1. Nb15Ru (No. 221): DFT (r2SCAN) phonon cutoff energy 28 meV
2. SrGdAgSe2S (No. 63): r2SCAN+rVV10 average electron effective mass 0.82 mₑ